Computed values

## PtAs in P63/mmc
PET-OMat-S (machine-learned potential) results
volume of the unit cell: 73.12 Å³
number of atoms in the cell: 4
volume per atom: 18.28 Å³

## ZrFe₂Si₂ in Pbcm, No. 57
r2SCAN meta-GGA results
volume of the unit cell: 269.4 Å³
number of atoms in the cell: 20
volume per atom: 13.47 Å³

## P2Se in P21/m
rev-vdW-DF2 results
volume of the unit cell: 127.5 Å³
number of formula units Z: 2

## Ga2PAs in P3m1
DFT (PBEsol) results
volume of the unit cell: 256.1 Å³
number of atoms in the cell: 12
volume per atom: 21.35 Å³

## YAl₂N₃ in P3̄m1, No. 164
rSCAN results
volume of the unit cell (Z = 1): 61.63 Å³

## ZrPS in P4/nmm
SG4 results
volume of the unit cell (Z = 2): 97.52 Å³

## Sn2Ge2RuP4 in P1
HSE12s results
volume of the unit cell (9 atoms): 178.4 Å³

## Sr₂CuAtO₆ in I4/m, No. 87
r2SCAN+U results
volume of the unit cell (20 atoms): 269.6 Å³

## Hf₂NbGe₂ in P4/mbm, No. 127
PET-OMat-S (machine-learned potential) results
volume of the unit cell: 182.2 Å³
number of atoms in the cell: 10
volume per atom: 18.22 Å³

## Ag2Hg in P-6m2
DFT (PBE) results
volume of the unit cell (3 atoms): 59.38 Å³

## Ti₈CuAgZn₂ in I4/mmm, No. 139
DFT (PBEsol) results
volume of the unit cell: 377.4 Å³
number of formula units Z: 2

## Y8AsP3Sb4 in I4/mmm
r2SCAN meta-GGA results
volume of the unit cell: 856.1 Å³
number of atoms in the cell: 32

## WPd in P4/nmm, No. 129
rev-vdW-DF2 results
volume of the unit cell: 61.57 Å³
number of atoms in the cell: 4
volume per atom: 15.39 Å³

## Cu₄O₃ in I4₁/amd, No. 141
BEEF-vdW results
remark: doubtful
volume of the unit cell: 356.9 Å³
number of formula units Z: 4
volume per atom: 12.75 Å³

## RhVO4 in Cmmm
r2SCAN meta-GGA results
volume of the unit cell: 120.2 Å³
number of atoms in the cell: 12
volume per atom: 10.02 Å³

## CaPbCl₄ in P4/mmm, No. 123
r2SCAN+rVV10 results
volume of the unit cell (Z = 1): 158.2 Å³
volume per atom: 26.37 Å³

## NaLiP2Se4 in Cm
PET-OMat-S (machine-learned potential) results
volume of the unit cell: 369.9 Å³
number of formula units Z: 2

## Ga3Al2Bi5 in C2
r2SCAN+D4 results
volume of the unit cell (20 atoms): 635.0 Å³

## K₂ZnSiTe₄ in C2/c, No. 15
r2SCAN meta-GGA results
volume of the unit cell: 2265 Å³
number of atoms in the cell: 64
volume per atom: 35.39 Å³

## Ga4NPAs2 in I-42m
r2SCAN meta-GGA results
volume of the unit cell: 602.7 Å³
number of formula units Z: 4

## GeSc₂Se₂Te₂ in I4̄m2, No. 119
DFT (PBEsol) results
volume of the unit cell (Z = 2): 356.8 Å³

## MgVO₃ in Cmcm, No. 63
r2SCAN+D3(BJ)-ATM results
volume of the unit cell (20 atoms): 275.5 Å³

## Ga₄N₂PAs in Pmm2, No. 25
PET-MAD-S 1.6 (machine-learned potential) results
volume of the unit cell (8 atoms): 127.8 Å³

## CoF₂ in P3̄m1, No. 164
r2SCAN+rVV10 results
volume of the unit cell: 35.40 Å³
number of atoms in the cell: 3